First-principles data

Calculations on orthorhombic Mn3Co3Ni2N2 [Pmmm] with DFT-PBEsol yield a unit-cell volume (10 atoms) of 100.9 Å³. With DFT (LDA), we obtain for orthorhombic CsPbSnF5 [Fmmm] a unit-cell volume of 1184 Å³, a number of formula units Z of 8 and a volume per atom of 18.49 Å³. With DFT (r2SCAN), we obtain for orthorhombic VMoNi14 [Imm2] a unit-cell volume of 346.1 Å³, a number of atoms in the cell of 32 and a volume per atom of 10.82 Å³. Calculations on hexagonal CaNdIn [P6_3/mmc] with DFT (r2SCAN) yield a unit-cell volume (Z = 2) of 184.1 Å³. With DFT-PBEsol, we obtain for cubic PtGa [P2_13] a unit-cell volume (8 atoms) of 117.8 Å³ and a volume per atom of 14.73 Å³. With DFT-PBEsol, we obtain for tetragonal Y2Mn2O3S3 [P-4m2] a unit-cell volume of 155.8 Å³ and a number of formula units Z of 1. With DFT (r2SCAN), we obtain for Mn4Ni5Be [P4/mmm] a unit-cell volume of 112.0 Å³, a number of formula units Z of 1 and a volume per atom of 11.20 Å³. With MACE-MPA-0 (machine-learned potential), we obtain for trigonal AuIn2SnBi [P3m1] a unit-cell volume (Z = 1) of 141.8 Å³ and a volume per atom of 28.35 Å³. With hybrid DFT (HSE06), we obtain for tetragonal PtCu4 [I4/m] a unit-cell volume of 126.9 Å³ and a number of formula units Z of 2. With EAM (force field), we obtain for tetragonal NiCu3 [I4/mmm] a unit-cell volume (16 atoms) of 185.7 Å³ and a volume per atom of 11.61 Å³. With r2SCAN+U, we obtain for monoclinic Mn2InF5 [P2_1] a unit-cell volume of 225.4 Å³, a number of formula units Z of 2 and a volume per atom of 14.09 Å³. Calculations on orthorhombic Rh2CuZn3 [Cmmm] with DFT (r2SCAN) yield a unit-cell volume of 156.7 Å³ and a number of formula units Z of 2.